DFT results

HSE06+SOC gives Cu₂HgSnSe₂S₂ in Fmm2, no. 42 an undoped electrical conductivity over relaxation time along the c axis at 300 K of 3.8e-05 ×10¹⁸ per Ω m s, an undoped electrical conductivity over relaxation time along the c axis at 600 K of 0.022 ×10¹⁸ per Ω m s and an undoped electrical conductivity over relaxation time along the c axis at 900 K of 0.23 ×10¹⁸ per Ω m s.
r2SCAN+SOC predicts that NdPt₃B in P4mm, no. 99 (remark: The undoped crystal's own electrons and holes change the coefficient by 10 μV/K or more up to 10²¹ per cm³ at 300 K, up to 10²¹ at 600 K and up to 10²¹ at 900 K, and the second set's often at heavier doping and lower temperature too. Those values, of which some even have their sign reversed, hang on the overlap, and on giving electrons and holes the same relaxation time. r2SCAN can close a real gap. In the DFT code and without spin-orbit coupling, HSE06 gives these bands no gap) has a conductivity-to-relaxation-time ratio (undoped, a direction, 300 K) of 270 ×10¹⁸ per Ω m s, a conductivity-to-relaxation-time ratio (undoped, a direction, 600 K) of 270 ×10¹⁸ per Ω m s, a conductivity-to-relaxation-time ratio (undoped, a direction, 900 K) of 270 ×10¹⁸ per Ω m s, an undoped electrical conductivity over relaxation time along the c axis at 300 K of 320 ×10¹⁸ per Ω m s, an undoped electrical conductivity over relaxation time along the c axis at 600 K of 320 ×10¹⁸ per Ω m s and an undoped electrical conductivity over relaxation time along the c axis at 900 K of 320 ×10¹⁸ per Ω m s.